First-principles data

r²SCAN run on Ni1 P1 Pd1 in P-62m finished: imaginary part of the dielectric constant due to interband transitions at 0.5 eV = 53, imaginary part of the dielectric constant due to interband transitions at 0.75 eV = 21, imaginary part of the dielectric constant due to interband transitions at 1 eV = 21, imaginary part of the dielectric constant due to interband transitions at 1.25 eV = 22, imaginary part of the dielectric constant due to interband transitions at 1.5 eV = 22, imaginary part of the dielectric constant due to interband transitions at 2 eV = 17
r²SCAN run on zinc-blende Si0.5Ge0.5 in F-43m, silicon vacancy defect (Vac_Si), alloy in an ordered configuration (remark: at or just beyond a band edge in HSE06) finished: (2+/+) charge transition level above the VBM = -0.26 eV
r²SCAN run on Cu3 Li1 O8 P4 Y8 in P6_3mc finished: net spin moment = 0.00 μB/atom
r2SCAN+rVV10 with HSE06 band edges run on BaSn2O2(OH)2 in P21/m, O vacancy, site 4f at 0.15 0.5 0.72, in equilibrium with the phases into which the crystal would decompose (remark: further charges may be stable) finished: E_f(q = +2, EF = E_VBM) = -0.27 eV, E_f(q = +1, EF = E_VBM) = 0.29 eV, E_f(q = 0, EF = E_VBM) = 1.43 eV